formula; space group; method; result
ordered La3IrSe1.5S0.5; C2/m; r2SCAN+rVV10; "ε2 at 0.5 eV excluding the intraband (Drude) term 39; ε2 at 0.75 eV excluding the intraband (Drude) term 32; ε2 at 1 eV excluding the intraband (Drude) term 14; ε2 at 1.25 eV excluding the intraband (Drude) term 7.5; ε2 at 1.5 eV excluding the intraband (Drude) term 5.3; ε2 at 2 eV excluding the intraband (Drude) term 2.6"
TiPt5Ga; P4/mmm; DFT (r2SCAN); "ε2 at 3 eV excluding the intraband (Drude) term 25; ε2 at 5 eV excluding the intraband (Drude) term 6.6"
Ba3Al2Ge4; C2/m; DFT (r2SCAN); "ε2 at 0.5 eV excluding the intraband (Drude) term 8.2; ε2 at 0.75 eV excluding the intraband (Drude) term 8.2; ε2 at 1 eV excluding the intraband (Drude) term 11; ε2 at 1.25 eV excluding the intraband (Drude) term 16; ε2 at 1.5 eV excluding the intraband (Drude) term 18; ε2 at 2 eV excluding the intraband (Drude) term 18"
BiIn5Ca6; Cmmm; DFT (r2SCAN); "ε2 at 3 eV excluding the intraband (Drude) term 8.2; ε2 at 5 eV excluding the intraband (Drude) term 5.3"
La3PSe2; C2/c; r2SCAN+rVV10; "ε2 at 3 eV excluding the intraband (Drude) term 3.5; ε2 at 5 eV excluding the intraband (Drude) term 6.7"
Ti6As2O; C2/m; DFT (r2SCAN); "ε2 at 0.5 eV excluding the intraband (Drude) term 64; ε2 at 0.75 eV excluding the intraband (Drude) term 42; ε2 at 1 eV excluding the intraband (Drude) term 33; ε2 at 1.25 eV excluding the intraband (Drude) term 28; ε2 at 1.5 eV excluding the intraband (Drude) term 25; ε2 at 2 eV excluding the intraband (Drude) term 23"
Ba2Zn7Ga; P-4m2; DFT (r2SCAN); "ε2 at 3 eV excluding the intraband (Drude) term 8.8; ε2 at 5 eV excluding the intraband (Drude) term 4.4"
W2Y5C7; Cmmm; DFT (r2SCAN); "ε2 at 3 eV excluding the intraband (Drude) term 12; ε2 at 5 eV excluding the intraband (Drude) term 7.7"
Pd4La2CaGe3; P-4m2; DFT (r2SCAN); "ε2 at 0.5 eV excluding the intraband (Drude) term 58; ε2 at 0.75 eV excluding the intraband (Drude) term 40; ε2 at 1 eV excluding the intraband (Drude) term 27; ε2 at 1.25 eV excluding the intraband (Drude) term 20; ε2 at 1.5 eV excluding the intraband (Drude) term 17; ε2 at 2 eV excluding the intraband (Drude) term 11"
Zn8Au5Pd; I-4; DFT (r2SCAN); "ε2 at 0.5 eV excluding the intraband (Drude) term 220; ε2 at 0.75 eV excluding the intraband (Drude) term 101; ε2 at 1 eV excluding the intraband (Drude) term 58; ε2 at 1.25 eV excluding the intraband (Drude) term 35; ε2 at 1.5 eV excluding the intraband (Drude) term 23; ε2 at 2 eV excluding the intraband (Drude) term 13"
Ga2LaCa; Fm-3m; DFT (r2SCAN); "ε2 at 0.5 eV excluding the intraband (Drude) term 9.8; ε2 at 0.75 eV excluding the intraband (Drude) term 19; ε2 at 1 eV excluding the intraband (Drude) term 16; ε2 at 1.25 eV excluding the intraband (Drude) term 16; ε2 at 1.5 eV excluding the intraband (Drude) term 26; ε2 at 2 eV excluding the intraband (Drude) term 31"
Ga3Pt4ScY2; P-4m2; DFT (r2SCAN); "ε2 at 0.5 eV excluding the intraband (Drude) term 82; ε2 at 0.75 eV excluding the intraband (Drude) term 53; ε2 at 1 eV excluding the intraband (Drude) term 32; ε2 at 1.25 eV excluding the intraband (Drude) term 24; ε2 at 1.5 eV excluding the intraband (Drude) term 18; ε2 at 2 eV excluding the intraband (Drude) term 13"
Al2Au9Ca; I4_1/amd; DFT (r2SCAN); "ε2 at 0.5 eV excluding the intraband (Drude) term 187; ε2 at 0.75 eV excluding the intraband (Drude) term 79; ε2 at 1 eV excluding the intraband (Drude) term 41; ε2 at 1.25 eV excluding the intraband (Drude) term 25; ε2 at 1.5 eV excluding the intraband (Drude) term 17; ε2 at 2 eV excluding the intraband (Drude) term 7.8"
Zn7CuY2; P-4m2; DFT (r2SCAN); "ε2 at 0.5 eV excluding the intraband (Drude) term 77; ε2 at 0.75 eV excluding the intraband (Drude) term 47; ε2 at 1 eV excluding the intraband (Drude) term 29; ε2 at 1.25 eV excluding the intraband (Drude) term 18; ε2 at 1.5 eV excluding the intraband (Drude) term 11; ε2 at 2 eV excluding the intraband (Drude) term 6.2"
Zn3AgBa2; Fmmm; DFT (r2SCAN); "ε2 at 0.5 eV excluding the intraband (Drude) term 56; ε2 at 0.75 eV excluding the intraband (Drude) term 47; ε2 at 1 eV excluding the intraband (Drude) term 38; ε2 at 1.25 eV excluding the intraband (Drude) term 26; ε2 at 1.5 eV excluding the intraband (Drude) term 14; ε2 at 2 eV excluding the intraband (Drude) term 8.8"
Bi8Pt3Sr4; P-4m2; r2SCAN+rVV10; "ε2 at 3 eV excluding the intraband (Drude) term 6.2; ε2 at 5 eV excluding the intraband (Drude) term 7.1"
CuIrHf4; Cmmm; DFT (r2SCAN); "ε2 at 0.5 eV excluding the intraband (Drude) term 70; ε2 at 0.75 eV excluding the intraband (Drude) term 64; ε2 at 1 eV excluding the intraband (Drude) term 43; ε2 at 1.25 eV excluding the intraband (Drude) term 38; ε2 at 1.5 eV excluding the intraband (Drude) term 28; ε2 at 2 eV excluding the intraband (Drude) term 22"
ZnMgLaCa; F-43m; DFT (r2SCAN); "ε2 at 0.5 eV excluding the intraband (Drude) term 50; ε2 at 0.75 eV excluding the intraband (Drude) term 32; ε2 at 1 eV excluding the intraband (Drude) term 23; ε2 at 1.25 eV excluding the intraband (Drude) term 18; ε2 at 1.5 eV excluding the intraband (Drude) term 17; ε2 at 2 eV excluding the intraband (Drude) term 20"
Ni4HfP2; P4_2/mnm; DFT (r2SCAN); "ε2 at 3 eV excluding the intraband (Drude) term 11; ε2 at 5 eV excluding the intraband (Drude) term 8.3"
CsCl-type LiPd; Pm-3m; DFT (r2SCAN); "ε2 at 0.5 eV excluding the intraband (Drude) term 0.03; ε2 at 0.75 eV excluding the intraband (Drude) term 0.01; ε2 at 1 eV excluding the intraband (Drude) term 0.14; ε2 at 1.25 eV excluding the intraband (Drude) term 5.7; ε2 at 1.5 eV excluding the intraband (Drude) term 12; ε2 at 2 eV excluding the intraband (Drude) term 14"
ErCu4Au; F-43m; DFT (r2SCAN); "ε2 at 0.5 eV excluding the intraband (Drude) term 164; ε2 at 0.75 eV excluding the intraband (Drude) term 54; ε2 at 1 eV excluding the intraband (Drude) term 18; ε2 at 1.25 eV excluding the intraband (Drude) term 7.7; ε2 at 1.5 eV excluding the intraband (Drude) term 8.0; ε2 at 2 eV excluding the intraband (Drude) term 12"
Sc2MgCu3; P-3m1; DFT (r2SCAN); "ε2 at 3 eV excluding the intraband (Drude) term 8.9; ε2 at 5 eV excluding the intraband (Drude) term 9.1"
Nb2S; C2/m; DFT (r2SCAN); "ε2 at 3 eV excluding the intraband (Drude) term 16; ε2 at 5 eV excluding the intraband (Drude) term 9.8"
Cu3NiTi2; Fddd; DFT (r2SCAN); "ε2 at 0.5 eV excluding the intraband (Drude) term 81; ε2 at 0.75 eV excluding the intraband (Drude) term 70; ε2 at 1 eV excluding the intraband (Drude) term 47; ε2 at 1.25 eV excluding the intraband (Drude) term 33; ε2 at 1.5 eV excluding the intraband (Drude) term 26; ε2 at 2 eV excluding the intraband (Drude) term 21"
Al4GaZn; Cmcm; DFT (r2SCAN); "ε2 at 0.5 eV excluding the intraband (Drude) term 216; ε2 at 0.75 eV excluding the intraband (Drude) term 126; ε2 at 1 eV excluding the intraband (Drude) term 86; ε2 at 1.25 eV excluding the intraband (Drude) term 59; ε2 at 1.5 eV excluding the intraband (Drude) term 42; ε2 at 2 eV excluding the intraband (Drude) term 25"
Rh2Sr3; Cmmm; DFT (r2SCAN); "ε2 at 3 eV excluding the intraband (Drude) term 7.3; ε2 at 5 eV excluding the intraband (Drude) term 3.0"
In2AuAg3; Cmmm; DFT (r2SCAN); "ε2 at 0.5 eV excluding the intraband (Drude) term 40; ε2 at 0.75 eV excluding the intraband (Drude) term 36; ε2 at 1 eV excluding the intraband (Drude) term 32; ε2 at 1.25 eV excluding the intraband (Drude) term 25; ε2 at 1.5 eV excluding the intraband (Drude) term 20; ε2 at 2 eV excluding the intraband (Drude) term 11"
Sn3Ni2Mg3; Cmcm; DFT (r2SCAN); "ε2 at 0.5 eV excluding the intraband (Drude) term 62; ε2 at 0.75 eV excluding the intraband (Drude) term 33; ε2 at 1 eV excluding the intraband (Drude) term 29; ε2 at 1.25 eV excluding the intraband (Drude) term 26; ε2 at 1.5 eV excluding the intraband (Drude) term 20; ε2 at 2 eV excluding the intraband (Drude) term 19"
BaIrZn3; P4/nmm; DFT (r2SCAN); "ε2 at 0.5 eV excluding the intraband (Drude) term 5.9; ε2 at 0.75 eV excluding the intraband (Drude) term 5.4; ε2 at 1 eV excluding the intraband (Drude) term 4.2; ε2 at 1.25 eV excluding the intraband (Drude) term 4.5; ε2 at 1.5 eV excluding the intraband (Drude) term 4.0; ε2 at 2 eV excluding the intraband (Drude) term 4.2"
Pt3Sc4; R-3; DFT (r2SCAN); "ε2 at 0.5 eV excluding the intraband (Drude) term 100; ε2 at 0.75 eV excluding the intraband (Drude) term 56; ε2 at 1 eV excluding the intraband (Drude) term 41; ε2 at 1.25 eV excluding the intraband (Drude) term 33; ε2 at 1.5 eV excluding the intraband (Drude) term 26; ε2 at 2 eV excluding the intraband (Drude) term 12"
Bi2Sc2Ba2P; I4/mmm; r2SCAN+rVV10; "ε2 at 0.5 eV excluding the intraband (Drude) term 20; ε2 at 0.75 eV excluding the intraband (Drude) term 7.2; ε2 at 1 eV excluding the intraband (Drude) term 5.6; ε2 at 1.25 eV excluding the intraband (Drude) term 8.7; ε2 at 1.5 eV excluding the intraband (Drude) term 8.3; ε2 at 2 eV excluding the intraband (Drude) term 12"
Sn3PdSr3Ge2; P-62m; DFT (r2SCAN); "ε2 at 3 eV excluding the intraband (Drude) term 10; ε2 at 5 eV excluding the intraband (Drude) term 6.9"